Computed values

Crystal; Symmetry; Functional; Unit cell volume (Z = 2) [Å³]
SnPd2Mg2; P4/mbm, tetragonal; r²SCAN; 178.7